Simulation summary

(100) cubic ordered W₀.₇₅Mo₀.₂₅ surface (space group Fm3̄m, #225), terminated by a half layer of WMo over 2 W by r2SCAN -> work function 3.82 eV